DFT results

Within r2SCAN with HSE06 band edges, interstitial Au in wurtzite AlN (space group P63mc) (remark: further charges may be stable) is found to have a charge-state transition level (1+/1-) under the CBM of 1.39 eV.
Within DFT-r2SCAN, SrMg$_{2}$Rh (space group #63) is found to have a zz component of the Sr electric-field-gradient tensor in its principal axis system of 6.50 ×10²¹ V/m², an asymmetry parameter of the electric field gradient at Sr of 0.83, a modulus of the strontium nuclear quadrupole coupling e²Qq/h of 47.9 MHz, a position of the highest-frequency peak in the strontium NQR spectrum of 7.52 MHz, a zz component of the Mg electric-field-gradient tensor in its principal axis system of 1.46 ×10²¹ V/m² and an asymmetry parameter of the electric field gradient at Mg of 0.44.